{"compound": "Hf2PtSe2S2Te2", "space_group": "Cm", "method": "rVV10", "volume of the unit cell [Å³]": 458.1, "number of atoms in the cell": 18}
{"compound": "Rh4As4TeSe3", "space_group": "R3", "method": "SCAN0", "unit cell volume (hexagonal axes) [Å³]": 634.8, "number of atoms in the cell": 36}
{"compound": "Li3In2", "space_group": "R-3m", "method": "PET-OMAD-S (machine-learned potential)", "cell volume V (hexagonal axes, Z = 3) [Å³]": 276.3}
{"compound": "inverse perovskite Ti3InN", "method": "DFT (r2SCAN)", "unit cell volume [Å³]": 73.41, "number of formula units Z": 1, "volume per atom [Å³]": 14.68}
{"compound": "intermetallic Co3Pt2Ni3", "space_group": "Pmmm", "method": "DFT-PBEsol", "unit cell volume [Å³]": 93.61, "number of formula units Z": 1}
{"compound": "Rb2WF7", "space_group": "Pmn21", "method": "r2SCAN+U", "volume of the conventional unit cell (Z = 2) [Å³]": 365.8}
{"compound": "Cs2ZnS2", "space_group": "Ibam", "method": "DFT (r2SCAN)", "unit cell volume (Z = 4) [Å³]": 646.8}
{"compound": "SnSO4", "space_group": "P21/m", "method": "r2SCAN+rVV10", "cell volume V [Å³]": 174.2, "number of formula units Z": 2}
{"compound": "VSCl", "space_group": "C2/m", "method": "rVV10", "volume of the unit cell (Z = 4) [Å³]": 227.6}
{"compound": "rubidium tantalum iodide (RbTaI6)", "space_group": "R-3m", "method": "PET-MAD-S 1.6 (machine-learned potential)", "remark": "doubtful: it relaxed to a cell whose proportions differ from the given one's by over 8%", "unit-cell volume (hexagonal axes) [Å³]": 1030, "number of formula units Z": 3}
{"compound": "SrSnHgO2I2", "space_group": "Cm", "method": "DFT (r2SCAN)", "cell volume (14 atoms) [Å³]": 362.7}
{"compound": "intermetallic Hf4Mn2Fe3Co3", "space_group": "C2/m", "method": "DFT-PBEsol", "unit cell volume [Å³]": 320.2, "number of formula units Z": 2}
{"compound": "PbB2SnO6", "space_group": "R-3", "method": "DFT-PBE", "unit cell volume (hexagonal axes) [Å³]": 380.2, "number of formula units Z": 3}
{"compound": "strontium aluminum phosphide (Sr3Al2P4)", "space_group": "C2/c", "method": "hybrid DFT (HSE06)", "volume of the conventional unit cell [Å³]": 894.2, "number of atoms in the cell": 36}
{"compound": "BaRhSn", "space_group": "Pnma", "method": "DFT (r2SCAN)", "unit cell volume (12 atoms) [Å³]": 308.8, "volume per atom [Å³]": 25.73}
{"compound": "sodium vanadium titanium oxide (NaVTiO4)", "space_group": "Pnma", "method": "PBE+U", "unit-cell volume (Z = 4) [Å³]": 324.0}